First-principles data

- bismuth scandate (space group R3c, No. 161): PBE conventional cell volume (hexagonal axes) 421.3 Å³, number of formula units Z 6
- Na2SbAsSe4 (space group P1): r2SCAN unit cell volume 440.6 Å³, number of atoms in the cell 16
- ordered Nb3Ga0.5Al0.5 (space group P-6m2, No. 187): MACE-MPA-0 (machine-learned potential) conventional cell volume (8 atoms) 139.3 Å³, volume per atom 17.41 Å³
- Ga4NPAs2 (space group R3m, No. 160): r2SCAN cell volume (hexagonal axes, Z = 3) 460.4 Å³
- Sc3GaO (space group Pm-3m, No. 221): LDA cell volume (Z = 1) 76.78 Å³, volume per atom 15.36 Å³
- C13H6S12 (space group P-1, No. 2): rVV10 cell volume (Z = 2) 927.1 Å³
- Tl3La(BO3)4 (space group R32, No. 155): r2SCAN unit cell volume (hexagonal axes, 60 atoms) 744.6 Å³, volume per atom 12.41 Å³
- calcium titanate (space group R-3, No. 148): PBE unit cell volume (hexagonal axes) 373.5 Å³, number of formula units Z 6
- C8H6N2O2S4 (space group P-1, No. 2): r2SCAN+D4 unit-cell volume 270.7 Å³, number of formula units Z 1, volume per atom 12.30 Å³
- ZrTiN2O (space group Fmm2, No. 42): MACE-MPA-0 (machine-learned potential) volume of the conventional unit cell (Z = 4) 326.1 Å³
- Ta2GaC (space group R3m, No. 160): rev-vdW-DF2 volume of the unit cell (hexagonal axes, 12 atoms) 170.3 Å³, volume per atom 14.19 Å³
- TiMoN2 (space group P4/mmm): PBEsol unit cell volume 38.37 Å³, number of atoms in the cell 4, volume per atom 9.593 Å³